We ran PBE on TbAs in Fm-3m and found that its volume of the unit cell (Z = 4) is 199.8 Å³.
When cadmium pyroarsenate in P-1 is calculated with rSCAN, the volume of the unit cell is 303.2 Å³, the number of atoms in the cell is 22 and the volume per atom is 13.78 Å³.
When AgSbBr4 in I-4m2 is calculated with r²SCAN+rVV10, the volume of the unit cell is 366.1 Å³, the number of formula units Z is 2 and the volume per atom is 30.51 Å³.
We ran LDA on AlBN2 in P-62m and found that its volume of the unit cell is 127.7 Å³ and its number of atoms in the cell is 12.